Computed values

Zn5Au2Ag in No. 139 was studied in r²SCAN, where its colour CIELAB (L*) equals 87, its colour CIELAB (a*) equals 2, its colour CIELAB (b*) equals 1 and its colour CIELAB (C*) equals 2.

Zn7Ni5Sr in No. 44 was studied in r²SCAN, where its colour CIELAB (L*) equals 81, its colour CIELAB (a*) equals 1, its colour CIELAB (b*) equals 3 and its colour CIELAB (C*) equals 3.

Within r2SCAN+rVV10, Ba3Te2 in No. 166 is found to have a colour CIELAB (L*) of 46, a colour CIELAB (a*) of 1, a colour CIELAB (b*) of -12 and a colour CIELAB (C*) of 12.

Within r²SCAN, La2CuAl2 in C2/m is found to have a colour CIELAB (L*) of 82, a colour CIELAB (a*) of -1, a colour CIELAB (b*) of 0.00 and a colour CIELAB (C*) of 1.

Within r²SCAN, Co2MnTi in No. 123 is found to have a colour CIELAB (L*) of 80, a colour CIELAB (a*) of -2, a colour CIELAB (b*) of -1 and a colour CIELAB (C*) of 2.

Hf3RhIr2 in P4/mmm was studied in r²SCAN, where its colour CIELAB (L*) equals 74, its colour CIELAB (a*) equals 13, its colour CIELAB (b*) equals 15 and its colour CIELAB (C*) equals 20.

Au8Ag2Mg in No. 12 was studied in r²SCAN, where its colour CIELAB (L*) equals 91, its colour CIELAB (a*) equals -3, its colour CIELAB (b*) equals 31 and its colour CIELAB (C*) equals 32.

Within r2SCAN+rVV10, La6Sb3AsP2 in No. 12 is found to have a colour CIELAB (L*) of 63, a colour CIELAB (a*) of 2, a colour CIELAB (b*) of -7 and a colour CIELAB (C*) of 7.

GaIrGe2 in No. 63 was studied in r²SCAN, where its colour CIELAB (L*) equals 76, its colour CIELAB (a*) equals 1, its colour CIELAB (b*) equals -2 and its colour CIELAB (C*) equals 2.

Within r²SCAN, α2-ZnAu3 is found to have a colour CIELAB (L*) of 86, a colour CIELAB (a*) of 7, a colour CIELAB (b*) of 8 and a colour CIELAB (C*) of 11.

Within r²SCAN, ZnAuTa4C2 in No. 187 is found to have a colour CIELAB (L*) of 76, a colour CIELAB (a*) of -1, a colour CIELAB (b*) of 6 and a colour CIELAB (C*) of 6.

Within r²SCAN, AuRhTa6 in No. 200 is found to have a colour CIELAB (L*) of 84, a colour CIELAB (a*) of 0.00, a colour CIELAB (b*) of -2 and a colour CIELAB (C*) of 2.

Within r²SCAN, MoW2 in No. 69 is found to have a colour CIELAB (L*) of 80, a colour CIELAB (a*) of -1, a colour CIELAB (b*) of 2 and a colour CIELAB (C*) of 3.

Within r²SCAN, Sr2PtAuAl4 in Amm2 is found to have a colour CIELAB (L*) of 74, a colour CIELAB (a*) of 4, a colour CIELAB (b*) of 3 and a colour CIELAB (C*) of 5.

GaCoMnCr in No. 216 was studied in r²SCAN, where its colour CIELAB (L*) equals 76, its colour CIELAB (a*) equals -5, its colour CIELAB (b*) equals 4 and its colour CIELAB (C*) equals 6.

Within r²SCAN, Sc3PtC in Pm-3m is found to have a colour CIELAB (L*) of 72, a colour CIELAB (a*) of 3, a colour CIELAB (b*) of 0.00 and a colour CIELAB (C*) of 3.

Sr2Ag6GaAl in C2/m was studied in r²SCAN, where its colour CIELAB (L*) equals 86, its colour CIELAB (a*) equals -2, its colour CIELAB (b*) equals 2 and its colour CIELAB (C*) equals 2.

Within r²SCAN, AlHfIr2 in No. 139 is found to have a colour CIELAB (L*) of 76, a colour CIELAB (a*) of 7, a colour CIELAB (b*) of 3 and a colour CIELAB (C*) of 8.

Within r²SCAN, Ga8Pd3Y3 in No. 71 is found to have a colour CIELAB (L*) of 81, a colour CIELAB (a*) of 1, a colour CIELAB (b*) of 3 and a colour CIELAB (C*) of 3.

Within r²SCAN, Y6Pd13Ga4 in Im-3m is found to have a colour CIELAB (L*) of 75, a colour CIELAB (a*) of 6, a colour CIELAB (b*) of -1 and a colour CIELAB (C*) of 6.

Within r²SCAN, Ag3Ba in No. 59 is found to have a colour CIELAB (L*) of 84, a colour CIELAB (a*) of 2, a colour CIELAB (b*) of 3 and a colour CIELAB (C*) of 4.

PdIrZr2 in No. 38 was studied in r²SCAN, where its colour CIELAB (L*) equals 77, its colour CIELAB (a*) equals 2, its colour CIELAB (b*) equals 2 and its colour CIELAB (C*) equals 3.

Within r²SCAN, InZn6Cu6 in No. 71 is found to have a colour CIELAB (L*) of 92, a colour CIELAB (a*) of 0.00, a colour CIELAB (b*) of 3 and a colour CIELAB (C*) of 3.

Within r²SCAN, SrMgAgAu in R3m is found to have a colour CIELAB (L*) of 86, a colour CIELAB (a*) of -2, a colour CIELAB (b*) of 5 and a colour CIELAB (C*) of 5.

Within r²SCAN, CsPo2O6 in Fd-3m is found to have a colour CIELAB (L*) of 39, a colour CIELAB (a*) of -5, a colour CIELAB (b*) of -13 and a colour CIELAB (C*) of 14.

Within r²SCAN, Ni3Mn in No. 65 is found to have a colour CIELAB (L*) of 80, a colour CIELAB (a*) of 1, a colour CIELAB (b*) of 0.00 and a colour CIELAB (C*) of 1.

AlIrTi4 in No. 12 was studied in r²SCAN, where its colour CIELAB (L*) equals 81, its colour CIELAB (a*) equals -2, its colour CIELAB (b*) equals 6 and its colour CIELAB (C*) equals 7.

Sc2ZnAl in Fm-3m was studied in r²SCAN, where its colour CIELAB (L*) equals 79, its colour CIELAB (a*) equals 1, its colour CIELAB (b*) equals 5 and its colour CIELAB (C*) equals 5.

ZrHf2YN4 in No. 74 was studied in r²SCAN, where its colour CIELAB (L*) equals 94, its colour CIELAB (a*) equals -9, its colour CIELAB (b*) equals 30 and its colour CIELAB (C*) equals 32.

InMg3Ca2 in No. 166 was studied in r²SCAN, where its colour CIELAB (L*) equals 87, its colour CIELAB (a*) equals 1, its colour CIELAB (b*) equals 12 and its colour CIELAB (C*) equals 12.

Within r²SCAN, Sc2Sb in No. 129 is found to have a colour CIELAB (L*) of 66, a colour CIELAB (a*) of 9, a colour CIELAB (b*) of -2 and a colour CIELAB (C*) of 9.

Zn3AgCu in No. 62 was studied in r²SCAN, where its colour CIELAB (L*) equals 89, its colour CIELAB (a*) equals -2, its colour CIELAB (b*) equals 4 and its colour CIELAB (C*) equals 4.